Calculated properties

We ran DFT (r2SCAN) on tetragonal Ti4CoAg [P4/mmm, #123] and found that its cell volume (Z = 1) is 94.55 Å³.

When wurtzite AlP [P63mc] is calculated with WC, the cell volume (4 atoms) is 81.99 Å³.

When cubic Ta4Co2C [Fd-3m, #227] is calculated with DFT (r2SCAN), the cell volume (Z = 16) is 1571 Å³ and the volume per atom is 14.03 Å³.

When hexagonal B2Cl3I3 [P-6, #174] is calculated with HSE06+D3, the unit cell volume is 314.6 Å³, the number of formula units Z is 1 and the volume per atom is 39.33 Å³.

When monoclinic PbHg5S2Se4 [Cm, #8] is calculated with DFT-PBEsol, the cell volume is 687.3 Å³ and the number of formula units Z is 2.

We ran hybrid DFT (HSE06) on BaCu2O2 [I41/amd] and found that its unit cell volume is 332.6 Å³ and its number of atoms in the cell is 20.

When Cd2MgSe3 [P3m1] is calculated with PET-OMAD-S (machine-learned potential), the unit cell volume (6 atoms) is 164.9 Å³ and the volume per atom is 27.48 Å³.

When orthorhombic silicon monoxide [Pnma, #62] is calculated with r2SCAN+rVV10, the cell volume V is 124.8 Å³ and the number of atoms in the cell is 8.

When tetragonal YRh2InGe [P4/nmm, #129] is calculated with SevenNet-0 (machine-learned potential), the unit cell volume is 192.1 Å³ and the number of formula units Z is 2.

When rhombohedral TiRuO3 [R3c, #161] is calculated with DFT-PBE, the unit cell volume (hexagonal axes) is 312.2 Å³, the number of atoms in the cell is 30 and the volume per atom is 10.41 Å³.

We ran PET-MAD-S 1.6 (machine-learned potential) on trigonal BeZn3Se3Te [P3m1, #156] and found that its cell volume (8 atoms) is 182.3 Å³.

When rhombohedral Sc2Y2GaAs5 [R-3m, #166] is calculated with DFT-PBEsol, the conventional cell volume (hexagonal axes, Z = 3) is 637.3 Å³.